Simulation summary

According to DFT (LDA), hexagonal Ti2Se (P6_3/mmc) has a lowest optical phonon at the zone centre (negative if imaginary) of 97.47 cm⁻¹.

At the DFT (r2SCAN) level, monoclinic Pb4Hg2Se2TeS3 (C2) shows a lowest optical phonon at the zone centre (negative if imaginary) of -36.35 cm⁻¹.

At the PET-OMat-S (machine-learned potential) level, WNbMo4 (P-3m1) shows a lowest optical phonon at the zone centre (negative if imaginary) of 159.4 cm⁻¹.

According to DFT (PBEsol), HgRhNiIn (F-43m) has a lowest optical phonon at the zone centre (negative if imaginary) of 117.8 cm⁻¹.

At the DFT (r2SCAN) level, monoclinic Sn3SiGe4 (Cm) shows a lowest optical phonon at the zone centre (negative if imaginary) of 38.82 cm⁻¹.

At the DFT (PBEsol) level, orthorhombic TiNbPtAl5 (Pmm2) shows a lowest optical phonon at the zone centre (negative if imaginary) of 99.22 cm⁻¹, an electron-phonon coupling constant λ of 0.289 and an electrons' mean free path at 300 K of 6.630 nm.

According to DFT (r2SCAN), RuPt2Al4 (R-3m) (+2% uniaxial strain along [0001], other dimensions held) has a lowest optical phonon at the zone centre (negative if imaginary) of 94.23 cm⁻¹.

According to DFT (LDA), orthorhombic NiAsTe (Pmn2_1) has a lowest optical phonon at the zone centre (negative if imaginary) of 91.32 cm⁻¹.

At the hybrid DFT (HSE06) level, orthorhombic SrAlGaPo4 (I222) shows a lowest optical phonon at the zone centre (negative if imaginary) of 27.97 cm⁻¹.

According to DFT (PBEsol), Cs2Al2As2S (C2/m) has a lowest optical phonon at the zone centre (negative if imaginary) of 46.45 cm⁻¹, a mean electronic relative permittivity of 6.405 and a long-wavelength refractive index (mean over directions) of 2.531.

At the PET-MAD-S 1.6+D3(BJ) (machine-learned potential) level, triclinic SiAsS (P-1) (-1.2% axial strain in the [100] direction) shows a lowest optical phonon at the zone centre (negative if imaginary) of 104.3 cm⁻¹.

According to r2SCAN+D3(BJ), SnBr2I2 (C2/c) (at 3 GPa) has a lowest optical phonon at the zone centre (negative if imaginary) of 29.43 cm⁻¹.

At the DFT (PBEsol) level, hexagonal Sc3PtZn3Si2 (P-62m) shows a lowest optical phonon at the zone centre (negative if imaginary) of 110.0 cm⁻¹, a resistivity from phonons at 300 K (in the basal plane) of 38.63 μΩ cm, a resistivity from phonons at 300 K (along c) of 35.53 μΩ cm, an electron-phonon coupling constant λ of 0.304 and an electrons' mean free path at 300 K of 6.467 nm.

At the DFT (PBEsol) level, CuCd2GaTe4 (I-42m) shows a lowest optical phonon at the zone centre (negative if imaginary) of 42.76 cm⁻¹, a mean lattice thermal conductivity at 300 K of 5.060 W/(m K), a lattice thermal conductivity across the c axis at 300 K of 5.183 W/(m K), a lattice thermal conductivity along the c axis at 300 K of 4.814 W/(m K) and a mean lattice thermal conductivity at 300 K with a single isotope of each element of 5.141 W/(m K).

According to PET-OMat-S (machine-learned potential), trigonal MgHg5Se4Te2 (P3m1) (keeping the MgCd5Se4Te2 lattice) has a lowest optical phonon at the zone centre (negative if imaginary) of 13.67 cm⁻¹.

According to hybrid DFT (HSE06), hexagonal TaN (P-62m) (+1.6% equibiaxial strain in (0001), other strain components zero) has a lowest optical phonon at the zone centre (negative if imaginary) of 149.9 cm⁻¹.

According to DFT (r2SCAN), CdSiP2 (I-42d) (+3.6% uniaxial strain along [110], other dimensions held) has a lowest optical phonon at the zone centre (negative if imaginary) of 69.37 cm⁻¹, a mean electronic relative permittivity of 9.739 and a long-wavelength refractive index (mean over directions) of 3.121. In the lab, unstrained CdSiP2 (I-42d) shows a refractive index of 3.379 (at 632.8 nm, along c, 300 K).

According to MACE-MPA-0 (machine-learned potential), NiAs-type NbS (P6_3/mmc) (+2% axial strain in the [1-100] direction) has a lowest optical phonon at the zone centre (negative if imaginary) of 124.0 cm⁻¹.

According to DFT (PBEsol), triclinic Pb2Hg4Se3S3 (P1) (+1% (001) biaxial strain) has a lowest optical phonon at the zone centre (negative if imaginary) of 16.73 cm⁻¹, a mean electronic relative permittivity of 9.711 and a long-wavelength refractive index (mean over directions) of 3.116.

At the BLYP level, Be2RuH6 (Fm-3m) shows a lowest optical phonon at the zone centre (negative if imaginary) of -794.3 cm⁻¹, a mean electronic relative permittivity of 7.117, a long-wavelength refractive index (mean over directions) of 2.668 and a birefringence (extraordinary less ordinary index) of 0.000.

According to PET-MAD-S 1.6+D3(BJ) (machine-learned potential), monoclinic As4S5 (P2_1/m) (2 GPa) has a lowest optical phonon at the zone centre (negative if imaginary) of 31.09 cm⁻¹.

According to MACE-MPA-0 (machine-learned potential), Bi2O2S (P-3m1) has a lowest optical phonon at the zone centre (negative if imaginary) of 69.07 cm⁻¹.

According to DFT (PBEsol), rhombohedral LaBiRuAlO6 (R3) (12 GPa) has a lowest optical phonon at the zone centre (negative if imaginary) of 117.0 cm⁻¹.

According to DFT (r2SCAN), cubic NbNiSn (F-43m) has a lowest optical phonon at the zone centre (negative if imaginary) of 192.3 cm⁻¹.